* AlN, Ga_Al-Si_Al pair: r²SCAN minimum energy found with respect to the nearest pair for charge +1 and defect–defect distance 4.37 Å 0.02 eV
* C-type Y2O3, N_O-V_Y pair: r²SCAN (remark: N_O–v_Y(-4) may not be converged) minimum energy found with respect to the nearest pair for charge -4 and defect–defect distance 4.19 Å -0.83 eV, minimum energy found with respect to the nearest pair for charge -4 and defect–defect distance 4.33 Å -0.73 eV, minimum energy found with respect to the nearest pair for charge -4 and defect–defect distance 4.72 Å -0.75 eV
* GaSb, Te_Sb-V_Ga pair: r²SCAN minimum energy found with respect to the nearest pair for charge -2 and defect–defect distance 5.09 Å 0.49 eV
* θ-Al2O3 [C2/m], Ga on Al's site next to Si on Al's site: r²SCAN minimum energy found with respect to the nearest pair for charge +1 and defect–defect distance 4.17 Å 0.03 eV